Simulation summary

According to r2SCAN+U, WAlSr2O6 [No. 139] has an electron density of states mass of 2.5 m_e, an effective density of conduction states at 300 K of 9.9e+19 per cm³, a distance to the next conduction band of its spin of 0.07 eV, a hole mass of 2.9 m_e, a hole density of states mass of 4.7 m_e and an effective density of valence states at 300 K of 2.5e+20 per cm³.
According to r2SCAN+rVV10, CaSe2 [No. 15] has an electron density of states mass of 2.5 m_e, an effective density of conduction states at 300 K of 1e+20 per cm³, a distance to the next conduction band of 0.21 eV, a hole mass of 0.96 m_e, a hole density of states mass of 2.0 m_e and an effective density of valence states at 300 K of 7e+19 per cm³.
At the r2SCAN+rVV10 level, Ba2HI2Cl [P-4m2] shows an electron density of states mass of 0.55 m_e, an effective density of conduction states at 300 K of 1e+19 per cm³, a distance to the next conduction band of 0.53 eV, a hole mass of 2.7 m_e, a hole density of states mass of 5.8 m_e and an effective density of valence states at 300 K of 3.5e+20 per cm³.
According to r2SCAN, Mo4Y2BaO16 [No. 15] has an electron density of states mass of 8.8 m_e, an effective density of conduction states at 300 K of 6.5e+20 per cm³, a distance to the next conduction band of 0.00 eV, a hole mass of 7.0 m_e, a hole density of states mass of 7.5 m_e and an effective density of valence states at 300 K of 5.1e+20 per cm³.
According to r2SCAN+rVV10, C7H4N2O2Se [P21] has an electron density of states mass of 9.2 m_e, an effective density of conduction states at 300 K of 6.9e+20 per cm³, a distance to the next conduction band of 0.00 eV, a hole mass of 5.4 m_e, a hole density of states mass of 5.2 m_e and an effective density of valence states at 300 K of 3e+20 per cm³.
According to r2SCAN+rVV10, Zn2Cd2CsAs3 [No. 99] has an electron density of states mass of 0.61 m_e, an effective density of conduction states at 300 K of 1.2e+19 per cm³, a distance to the next conduction band of 0.82 eV, a hole mass of 0.64 m_e, a hole density of states mass of 1.6 m_e and an effective density of valence states at 300 K of 5.3e+19 per cm³.
According to r2SCAN+rVV10, P2Se7 [No. 2] has an electron density of states mass of 4.7 m_e, an effective density of conduction states at 300 K of 2.5e+20 per cm³, a distance to the next conduction band of 0.01 eV, a hole mass of 1.5 m_e, a hole density of states mass of 2.7 m_e and an effective density of valence states at 300 K of 1.1e+20 per cm³.
According to r2SCAN, PtSrF6 [No. 166] has an electron density of states mass of 16 m_e, an effective density of conduction states at 300 K of 1.6e+21 per cm³, a distance to the next conduction band of 0.00 eV, a hole mass of 8.7 m_e, a hole density of states mass of 17 m_e and an effective density of valence states at 300 K of 1.8e+21 per cm³.
According to r2SCAN, sodium cyanide phase III has an electron density of states mass of 8.5 m_e, an effective density of conduction states at 300 K of 6.3e+20 per cm³, a distance to the next conduction band of 0.00 eV, a hole mass of 3.1 m_e, a hole density of states mass of 5.2 m_e and an effective density of valence states at 300 K of 3e+20 per cm³.
According to r2SCAN+rVV10, Ag3YbCl6 [No. 2] has an electron density of states mass of 9.1 m_e, an effective density of conduction states at 300 K of 6.9e+20 per cm³, a distance to the next conduction band of its spin of 3.25 eV, a hole mass of 4.2 m_e, a hole density of states mass of 4.6 m_e and an effective density of valence states at 300 K of 2.5e+20 per cm³.
At the r2SCAN level, α-bismuth oxide shows an electron density of states mass of 1.4 m_e, an effective density of conduction states at 300 K of 4e+19 per cm³, a distance to the next conduction band of 0.10 eV, a hole mass of 1.3 m_e, a hole density of states mass of 2.1 m_e and an effective density of valence states at 300 K of 7.5e+19 per cm³.
At the r2SCAN level, RbK3S2O8 [No. 164] shows an electron density of states mass of 0.65 m_e, an effective density of conduction states at 300 K of 1.3e+19 per cm³, a distance to the next conduction band of 2.12 eV, a hole mass of 11 m_e, a hole density of states mass of 13 m_e and an effective density of valence states at 300 K of 1.2e+21 per cm³.
According to r2SCAN+rVV10, tetradymite-type Sb2Te2Se has an electron density of states mass of 0.10 m_e, an effective density of conduction states at 300 K of 8.4e+17 per cm³, a distance to the next conduction band of 0.36 eV, a hole mass of 0.13 m_e, a hole density of states mass of 0.11 m_e and an effective density of valence states at 300 K of 9.7e+17 per cm³.
According to r2SCAN+rVV10, Cs3YSc2Te6 [C2/m] has an electron density of states mass of 1.5 m_e, an effective density of conduction states at 300 K of 4.5e+19 per cm³, a distance to the next conduction band of 0.16 eV, a hole mass of 0.49 m_e, a hole density of states mass of 1.0 m_e and an effective density of valence states at 300 K of 2.5e+19 per cm³.
At the r2SCAN level, AuAgSe [No. 63] shows an electron density of states mass of 0.46 m_e, an effective density of conduction states at 300 K of 7.7e+18 per cm³, a distance to the next conduction band of 0.59 eV, a hole mass of 0.60 m_e, a hole density of states mass of 0.82 m_e and an effective density of valence states at 300 K of 1.9e+19 per cm³.
At the r2SCAN+rVV10 level, NdRbTe4 [No. 125] shows an electron density of states mass of 2.3 m_e, an effective density of conduction states at 300 K of 8.5e+19 per cm³, a distance to the next conduction band of 0.21 eV, a hole mass of 0.40 m_e, a hole density of states mass of 0.86 m_e and an effective density of valence states at 300 K of 2e+19 per cm³.
According to r2SCAN, La2Hf2O7 (lanthanum hafnate) [No. 36] has an electron density of states mass of 2.9 m_e, an effective density of conduction states at 300 K of 1.2e+20 per cm³, a distance to the next conduction band of 0.18 eV, a hole mass of 4.9 m_e, a hole density of states mass of 8.7 m_e and an effective density of valence states at 300 K of 6.4e+20 per cm³.
According to r2SCAN+rVV10, C13H18N2O3Sn [No. 2] has an electron density of states mass of 6.6 m_e, an effective density of conduction states at 300 K of 4.3e+20 per cm³, a distance to the next conduction band of 0.07 eV, a hole mass of 6.2 m_e, a hole density of states mass of 6.8 m_e and an effective density of valence states at 300 K of 4.5e+20 per cm³.
According to r2SCAN+U, V5CuO12 [No. 5] has an electron density of states mass of 2.2 m_e, an effective density of conduction states at 300 K of 8e+19 per cm³, a distance to the next conduction band of its spin of 0.40 eV, a distance to the conduction bottom of the other spin of 0.48 eV, a hole mass of 21 m_e and a hole density of states mass of 11 m_e.
According to r2SCAN, ordered Mg0.5Cd0.5S [No. 12] has an electron density of states mass of 0.52 m_e, an effective density of conduction states at 300 K of 9.5e+18 per cm³, a distance to the next conduction band of 1.80 eV, a hole mass of 0.57 m_e, a hole density of states mass of 0.92 m_e and an effective density of valence states at 300 K of 2.2e+19 per cm³.
At the r2SCAN+rVV10 level, C19H10O3 [No. 2] shows an electron density of states mass of 7.9 m_e, an effective density of conduction states at 300 K of 5.5e+20 per cm³, a distance to the next conduction band of 0.28 eV, a hole mass of 2.6 m_e, a hole density of states mass of 2.2 m_e and an effective density of valence states at 300 K of 8.4e+19 per cm³.
According to r2SCAN+rVV10, C16H10CuN12 [No. 2] has an electron density of states mass of 12 m_e, an effective density of conduction states at 300 K of 1e+21 per cm³, a distance to the next conduction band of its spin of 0.01 eV, a distance to the conduction bottom of the other spin of 1.07 eV, a hole mass of 16 m_e and a hole density of states mass of 8.8 m_e.
At the r2SCAN level, Ga2SiF6 [No. 58] shows an electron density of states mass of 1.5 m_e, an effective density of conduction states at 300 K of 4.6e+19 per cm³, a distance to the next conduction band of 0.00 eV, a hole mass of 4.6 m_e, a hole density of states mass of 8.0 m_e and an effective density of valence states at 300 K of 5.7e+20 per cm³.
According to r2SCAN+rVV10, C7H9NO6S [No. 2] has an electron density of states mass of 4.1 m_e, an effective density of conduction states at 300 K of 2.1e+20 per cm³, a distance to the next conduction band of 0.43 eV, a hole mass of 2.2 m_e, a hole density of states mass of 3.4 m_e and an effective density of valence states at 300 K of 1.6e+20 per cm³.
According to r2SCAN+U, Co2CaF6 [No. 162] has an electron density of states mass of 22 m_e, an effective density of conduction states at 300 K of 2.5e+21 per cm³, a distance to the next conduction band of its spin of 0.00 eV, a distance to the conduction bottom of the other spin of 0.55 eV, a hole mass of 16 m_e and a hole density of states mass of 13 m_e.
At the r2SCAN+rVV10 level, BaGa2UCl8 [Pmmm] shows an electron density of states mass of 7.6 m_e, an effective density of conduction states at 300 K of 5.3e+20 per cm³, a distance to the next conduction band of its spin of 0.00 eV, a distance to the conduction bottom of the other spin of 0.96 eV, a hole mass of 1.7 m_e and a hole density of states mass of 1.1 m_e.
According to r2SCAN+rVV10, DyNaTe2 [No. 166] has an electron density of states mass of 1.2 m_e, an effective density of conduction states at 300 K of 3.5e+19 per cm³, a distance to the next conduction band of 2.06 eV, a hole mass of 0.51 m_e, a hole density of states mass of 1.0 m_e and an effective density of valence states at 300 K of 2.7e+19 per cm³.
At the r2SCAN level, InScS2 [No. 194] shows an electron density of states mass of 0.85 m_e, an effective density of conduction states at 300 K of 2e+19 per cm³, a distance to the next conduction band of 0.37 eV, a hole mass of 0.32 m_e, a hole density of states mass of 0.41 m_e and an effective density of valence states at 300 K of 6.5e+18 per cm³.
At the r2SCAN level, K2AsF8 [No. 12] shows an electron density of states mass of 22 m_e, an effective density of conduction states at 300 K of 2.6e+21 per cm³, a distance to the next conduction band of its spin of 2.95 eV, a distance to the conduction bottom of the other spin of 2.98 eV, a hole density of states mass of 25 m_e and an effective density of valence states at 300 K of 3.2e+21 per cm³.
According to r2SCAN+rVV10, Pu2CeCs2Se6 [No. 12] has an electron density of states mass of 7.3 m_e, an effective density of conduction states at 300 K of 4.9e+20 per cm³, a distance to the next conduction band of its spin of 0.01 eV, a distance to the conduction bottom of the other spin of 0.42 eV, a hole density of states mass of 17 m_e and an effective density of valence states at 300 K of 1.7e+21 per cm³.
At the r2SCAN+rVV10 level, URb2GeTe4 [No. 10] shows an electron density of states mass of 5.8 m_e, an effective density of conduction states at 300 K of 3.5e+20 per cm³, a distance to the next conduction band of its spin of 0.22 eV, a hole mass of 1.0 m_e, a hole density of states mass of 2.5 m_e and an effective density of valence states at 300 K of 9.6e+19 per cm³.
At the r2SCAN+U level, Ba3Mo2O18P4 [No. 2] shows an electron density of states mass of 7.4 m_e, an effective density of conduction states at 300 K of 5.1e+20 per cm³, a distance to the next conduction band of its spin of 0.01 eV, a distance to the conduction bottom of the other spin of 0.60 eV, a hole mass of 14 m_e and a hole density of states mass of 5.5 m_e.